formula, case, functional, "energy of the lowest empty d state above the CBM (G0W0 on r2SCAN+U, with SOC) [eV]"
ferberite (FeWO₄), start: r²SCAN+U, spin-polarised G0W0 from r2SCAN+U (with r2SCAN+U's spin-orbit coupling added), 0.00